Q: What does Boltzmann equation in r²SCAN+rVV10 give for NpY₂O₆ in Immm, No. 71?
A: The r2SCAN BTE coherent share of κ_lat at 300 K is 5.70 % and the mean relative phonon linewidth at 300 K (BTE, r2SCAN) is 2.31 %.

Task: estimate the Boltzmann equation in r²SCAN result for MgTb₂Se₄ in Fd-3m, No. 227.
Answer: r2SCAN BTE coherent share of κ_lat at 300 K 3.75 %, anisotropy factor κ_lat(max)/κ_lat(min) at T = 300 K from the BTE with the r2SCAN meta-GGA 1.00, 300 K lattice thermal conductivity (LTC) in the lowest-κ direction from r2SCAN Boltzmann transport calculations 4.72 W/(m K), mean relative phonon linewidth at 300 K (BTE, r2SCAN) 1.32 % and isotropic average of the lattice thermal conductivity at 300 K at the r2SCAN level 4.7 W/(m K)

Q: What does Boltzmann equation in r²SCAN+rVV10 give for BeSrI₄ in Pnna, No. 52?
A: The r2SCAN BTE coherent share of κ_lat at 300 K is 21.05 %, the anisotropy factor κ_lat(max)/κ_lat(min) at T = 300 K from the BTE with the r2SCAN meta-GGA is 1.66, the 300 K lattice thermal conductivity (LTC) in the lowest-κ direction from r2SCAN Boltzmann transport calculations is 0.46 W/(m K), the mean relative phonon linewidth at 300 K (BTE, r2SCAN) is 3.18 % and the r²SCAN+rVV10 κ_l,avg at T = 300 K is 0.63 W/(m K).

Task: estimate the Boltzmann equation in r²SCAN result for lithium niobate-type magnesium titanium trioxide.
Answer: r2SCAN BTE coherent share of κ_lat at 300 K 4.00 %, anisotropy factor κ_lat(max)/κ_lat(min) at T = 300 K from the BTE with the r2SCAN meta-GGA 1.03, 300 K lattice thermal conductivity (LTC) in the lowest-κ direction from r2SCAN Boltzmann transport calculations 12.26 W/(m K), mean relative phonon linewidth at 300 K (BTE, r2SCAN) 1.30 % and isotropic average of the lattice thermal conductivity at 300 K at the r2SCAN level 12.49 W/(m K)
In the lab, MgTiO3 (R-3) shows a thermal conductivity of 6.7 W/(m K) (ceramic, 298 K, 1.7% porosity).

Task: estimate the Boltzmann equation in r²SCAN result for osmium tetraphosphide (OsP₄) in C222₁, No. 20.
Answer: r2SCAN BTE coherent share of κ_lat at 300 K 0.28 %, anisotropy factor κ_lat(max)/κ_lat(min) at T = 300 K from the BTE with the r2SCAN meta-GGA 1.31, 300 K lattice thermal conductivity (LTC) in the lowest-κ direction from r2SCAN Boltzmann transport calculations 23.27 W/(m K), mean relative phonon linewidth at 300 K (BTE, r2SCAN) 0.35 % and isotropic average of the lattice thermal conductivity at 300 K at the r2SCAN level 26.5 W/(m K)

Q: What does Boltzmann equation in r²SCAN give for Cd₂CaO₃ in Cmcm, No. 63?
A: The r2SCAN BTE coherent share of κ_lat at 300 K is 1.91 %, the anisotropy factor κ_lat(max)/κ_lat(min) at T = 300 K from the BTE with the r2SCAN meta-GGA is 2.38, the 300 K lattice thermal conductivity (LTC) in the lowest-κ direction from r2SCAN Boltzmann transport calculations is 7.92 W/(m K), the mean relative phonon linewidth at 300 K (BTE, r2SCAN) is 2.69 % and the isotropic average of the lattice thermal conductivity at 300 K at the r2SCAN level is 11.6 W/(m K).

Task: estimate the Boltzmann equation in r²SCAN result for K₂SiAs₂ in Ibam, No. 72.
Answer: r2SCAN BTE coherent share of κ_lat at 300 K 6.96 %, anisotropy factor κ_lat(max)/κ_lat(min) at T = 300 K from the BTE with the r2SCAN meta-GGA 3.23, 300 K lattice thermal conductivity (LTC) in the lowest-κ direction from r2SCAN Boltzmann transport calculations 0.86 W/(m K), mean relative phonon linewidth at 300 K (BTE, r2SCAN) 2.66 %, BTE-calculated mean phonon thermal conductivity κ_ph at 300 K using the r²SCAN functional 1.59 W/(m K) and mean phonon thermal conductivity κ_ph at 300 K and 50 nm grain size calculated with the r2SCAN functional 1.1 W/(m K)

Task: estimate the Boltzmann equation in r²SCAN result for ZnSb₂ in Pbca, No. 61.
Answer: r2SCAN BTE coherent share of κ_lat at 300 K 2.61 %, anisotropy factor κ_lat(max)/κ_lat(min) at T = 300 K from the BTE with the r2SCAN meta-GGA 1.67, 300 K lattice thermal conductivity (LTC) in the lowest-κ direction from r2SCAN Boltzmann transport calculations 5.02 W/(m K), mean relative phonon linewidth at 300 K (BTE, r2SCAN) 0.91 % and BTE-calculated mean phonon thermal conductivity κ_ph at 300 K using the r²SCAN functional 6.44 W/(m K)

Task: estimate the Boltzmann equation in r²SCAN result for Al₂CuAgS₄ in I-42m, No. 121.
Answer: r2SCAN BTE coherent share of κ_lat at 300 K 4.46 %, anisotropy factor κ_lat(max)/κ_lat(min) at T = 300 K from the BTE with the r2SCAN meta-GGA 2.09, 300 K lattice thermal conductivity (LTC) in the lowest-κ direction from r2SCAN Boltzmann transport calculations 1.99 W/(m K), mean relative phonon linewidth at 300 K (BTE, r2SCAN) 3.33 % and BTE-calculated mean phonon thermal conductivity κ_ph at 300 K using the r²SCAN functional 3.44 W/(m K)

Task: estimate the Boltzmann equation in r²SCAN+rVV10 result for ordered Mg₀.₂₅Cd₀.₂₅Zn₀.₅Te in I-42m, No. 121.
Answer: r2SCAN BTE coherent share of κ_lat at 300 K 1.43 %, anisotropy factor κ_lat(max)/κ_lat(min) at T = 300 K from the BTE with the r2SCAN meta-GGA 1.13, lowest directional κ_L at 300 K (r2SCAN+vdW) 5.77 W/(m K), mean relative phonon linewidth at 300 K (BTE, r2SCAN) 1.15 % and BTE-calculated mean phonon thermal conductivity κ_ph at 300 K using the r²SCAN functional 6.25 W/(m K)

Q: What does Boltzmann equation in r²SCAN+rVV10 give for Au₂SiF₈ in P-1, No. 2?
A: The r2SCAN BTE coherent share of κ_lat at 300 K is 6.55 %, the anisotropy factor κ_lat(max)/κ_lat(min) at T = 300 K from the BTE with the r2SCAN meta-GGA is 3.89, the 300 K lattice thermal conductivity (LTC) in the lowest-κ direction from r2SCAN Boltzmann transport calculations is 1.00 W/(m K), the mean relative phonon linewidth at 300 K (BTE, r2SCAN) is 2.45 % and the r²SCAN+rVV10 κ_l,avg at T = 300 K is 2.84 W/(m K).

Q: What does Boltzmann equation in r²SCAN+rVV10 give for Ga₄GeBi₂Te in I-42m, No. 121?
A: The r2SCAN BTE coherent share of κ_lat at 300 K is 0.73 % and the mean phonon Γ/ω (r2SCAN+vdW, 300 K) is 1.0 %.

Q: What does Boltzmann equation in r²SCAN give for GaZn₂O₂N in Cmc2₁, No. 36?
A: The r2SCAN BTE coherent share of κ_lat at 300 K is 0.66 %, the anisotropy factor κ_lat(max)/κ_lat(min) at T = 300 K from the BTE with the r2SCAN meta-GGA is 1.21, the 300 K lattice thermal conductivity (LTC) in the lowest-κ direction from r2SCAN Boltzmann transport calculations is 33.18 W/(m K), the mean relative phonon linewidth at 300 K (BTE, r2SCAN) is 1.01 % and the BTE-calculated mean phonon thermal conductivity κ_ph at 300 K using the r²SCAN functional is 36.92 W/(m K).

Q: What does Boltzmann equation in r²SCAN give for IrY₂O₆ in P2₁/c, No. 14?
A: The r2SCAN BTE coherent share of κ_lat at 300 K is 8.67 % and the mode-averaged phonon linewidth normalized by frequency at 300 K with the r2SCAN meta-GGA is 2.7 %.

Q: What does Boltzmann equation in r²SCAN give for Mn₃OF₅ in C2/m, No. 12?
A: The r2SCAN BTE coherent share of κ_lat at 300 K is 16.23 % and the mean relative phonon linewidth at 300 K (BTE, r2SCAN) is 3.35 %.

Task: estimate the Boltzmann equation in r²SCAN result for AuK₂P in Cmcm, No. 63.
Answer: r2SCAN BTE coherent share of κ_lat at 300 K 10.72 %, anisotropy factor κ_lat(max)/κ_lat(min) at T = 300 K from the BTE with the r2SCAN meta-GGA 1.27, 300 K lattice thermal conductivity (LTC) in the lowest-κ direction from r2SCAN Boltzmann transport calculations 1.05 W/(m K), mean relative phonon linewidth at 300 K (BTE, r2SCAN) 4.33 % and BTE-calculated mean phonon thermal conductivity κ_ph at 300 K using the r²SCAN functional 1.15 W/(m K)

Q: What does Boltzmann equation in r²SCAN give for BeRh2O4 in Pnma?
A: The r2SCAN BTE coherent share of κ_lat at 300 K is 0.00 %, the anisotropy factor κ_lat(max)/κ_lat(min) at T = 300 K from the BTE with the r2SCAN meta-GGA is 1.19, the 300 K lattice thermal conductivity (LTC) in the lowest-κ direction from r2SCAN Boltzmann transport calculations is 62.84 W/(m K), the mean relative phonon linewidth at 300 K (BTE, r2SCAN) is 0.30 % and the isotropic average of the lattice thermal conductivity at 300 K at the r2SCAN level is 67.7 W/(m K).

Task: estimate the Boltzmann equation in r²SCAN result for scheelite-type calcium molybdenum oxide.
Answer: r2SCAN BTE coherent share of κ_lat at 300 K 10.88 %, anisotropy factor κ_lat(max)/κ_lat(min) at T = 300 K from the BTE with the r2SCAN meta-GGA 1.09, κ_lat along the lowest-conductivity axis (T = 300 K, r²SCAN) 3.30 W/(m K), mean relative phonon linewidth at 300 K (BTE, r2SCAN) 2.42 % and BTE-calculated mean phonon thermal conductivity κ_ph at 300 K using the r²SCAN functional 3.50 W/(m K)
Experiment gives it a thermal conductivity of 3.97 W/(m K) (298 K).

Task: estimate the Boltzmann equation in r²SCAN result for lead metatantalate (PbTa₂O₆) in C2/c, No. 15.
Answer: r2SCAN BTE coherent share of κ_lat at 300 K 9.33 %, anisotropy factor κ_lat(max)/κ_lat(min) at T = 300 K from the BTE with the r2SCAN meta-GGA 1.74, 300 K lattice thermal conductivity (LTC) in the lowest-κ direction from r2SCAN Boltzmann transport calculations 2.93 W/(m K), mode-averaged phonon linewidth normalized by frequency at 300 K with the r2SCAN meta-GGA 2.1 % and isotropic average of the lattice thermal conductivity at 300 K at the r2SCAN level 3.97 W/(m K)

Task: estimate the Boltzmann equation in r²SCAN+rVV10 result for AlGe₂Si₂As in Pmn2₁, No. 31.
Answer: r2SCAN BTE coherent share of κ_lat at 300 K 1.79 %, mean relative phonon linewidth at 300 K (BTE, r2SCAN) 0.19 % and r²SCAN+rVV10 κ_l,avg at T = 300 K 68.6 W/(m K)

Q: What does Boltzmann equation in r²SCAN give for CuLaTeS in P2₁/c, No. 14?
A: The r2SCAN BTE coherent share of κ_lat at 300 K is 8.01 %, the anisotropy factor κ_lat(max)/κ_lat(min) at T = 300 K from the BTE with the r2SCAN meta-GGA is 1.61, the κ_lat along the lowest-conductivity axis (T = 300 K, r²SCAN) is 1.39 W/(m K), the mean relative phonon linewidth at 300 K (BTE, r2SCAN) is 2.31 % and the BTE-calculated mean phonon thermal conductivity κ_ph at 300 K using the r²SCAN functional is 1.76 W/(m K).

Q: What does Boltzmann equation in r²SCAN+rVV10 give for NaBiTeSe in R-3m?
A: The r2SCAN BTE coherent share of κ_lat at 300 K is 19.22 %, the anisotropy factor κ_lat(max)/κ_lat(min) at T = 300 K from the BTE with the r2SCAN meta-GGA is 1.86, the 300 K lattice thermal conductivity (LTC) in the lowest-κ direction from r2SCAN Boltzmann transport calculations is 0.74 W/(m K), the mean relative phonon linewidth at 300 K (BTE, r2SCAN) is 5.25 % and the BTE-calculated mean phonon thermal conductivity κ_ph at 300 K using the r²SCAN functional is 1.17 W/(m K).

Task: estimate the Boltzmann equation in r²SCAN+rVV10 result for Ge₃Te₄ in R-3m, No. 166.
Answer: r2SCAN BTE coherent share of κ_lat at 300 K 8.85 % and mean relative phonon linewidth at 300 K (BTE, r2SCAN) 2.59 %

Q: What does Boltzmann equation in r²SCAN give for strontium gallate (SrGa₂O₄) in P2₁/c, No. 14?
A: The r2SCAN BTE coherent share of κ_lat at 300 K is 30.85 % and the mean relative phonon linewidth at 300 K (BTE, r2SCAN) is 2.64 %.